Computed values

crystal  space group  method  result
Ti4CoN2  Cmcm  r2SCAN meta-GGA  K_0 215 GPa
BiPd2Te3  P21, No. 4  r2SCAN meta-GGA  shear modulus 26 GPa; Young's modulus E 71 GPa
HgCd3Te4  P-43m  r²SCANh  ΔH_f -0.52 eV/atom
Li10MnO6  Pnma, No. 62  r²SCAN+U  theoretical density 2.45 g/cc